layered hexagonal MoMgN2, [11-20]–[0001] shear strain: +3% by hybrid DFT (HSE06) -> calculated band gap E_g 1.22 eV
monoclinic C9H11NO3S (P21/m, monoclinic) by hybrid DFT (HSE06) -> calculated band gap E_g 3.83 eV